Computed values

compound	space group	theory	hole deformation potential Ξh [eV]
orthorhombic Ga₄Se₇Sr	Pmn2₁	strained cells' levels (r2SCAN, without spin-orbit coupling)	2.4
orthorhombic BiGaO₃	Pcca	strained cells' levels (r2SCAN, without spin-orbit coupling)	1.4